Computed values

r²SCAN run on orthorhombic Mg4SrO5 (space group Pmmn, #59) finished: ρ_calc = 3.66 g/cm^3, energy above the lowest-energy combination of other phases = 69 meV per atom, cohesive energy = 5.19 eV per atom